We ran DFT (PBEsol) on TiN (+2.4% uniaxial strain along [111]) and found that its phonon-limited resistivity at 300 K is 15.1 μΩ cm. When unstrained TiN (face-centred cubic, Fm-3m) is measured, the resistivity is 25 μΩ cm (298 K).
When Cu is calculated with DFT (PBEsol), the phonon-limited resistivity at 300 K is 1.7 μΩ cm. Measurements on it find a resistivity of 1.7 μΩ cm (fcc, bulk).
We ran DFT (PBEsol) on body-centered cubic Rb and found that its phonon-limited resistivity at 300 K is 14.0 μΩ cm. Experimentally, it has a resistivity of 12.5 μΩ cm (DC).
We ran DFT (PBEsol) on Pt2Al3 (P-3m1) and found that its phonon-limited resistivity at 300 K is 6.2 μΩ cm.